| Formula | Symmetry | Functional | Volume of the unit cell [Å³] | Number of formula units Z |
|---|---|---|---|---|
| Sc4V2O9 | P-3c1 | HSE06 | 333.6 | 2 |